At the r²SCAN+rVV10 shifted to the HSE06 gap level, Cl4EuRa (P4/mmm, tetragonal) shows a real part of the refractive index at 589 nm with the electric field perpendicular to c of 1.71 and a RI at 589 nm (along c) of 1.72.